Calculated properties

- niobium tungsten molybdenum boride NbW2MoB4 (space group Amm2): r2SCAN+D3(BJ) mean density of states in a window of roughly ±0.2 eV centred on E_F 0.337 states/eV per atom
- Sc-Ti-Ir compound ScTiIr2 (space group P4/mmm): r2SCAN-L mean density of states in a window of roughly ±0.2 eV centred on E_F 0.571 states/eV per atom, Fermi velocity averaged over the Fermi surface 4.150 10⁵ m/s
- Sc5In4Ga (space group P4/mmm): hybrid DFT (HSE06) mean density of states in a window of roughly ±0.2 eV centred on E_F 0.545 states/eV per atom
- Co7Pd (space group P-6m2): DFT (r2SCAN) mean density of states in a window of roughly ±0.2 eV centred on E_F 0.788 states/eV per atom, spin polarization near the Fermi level -68.23 %, maximum atom-resolved spin moment 1.911 μB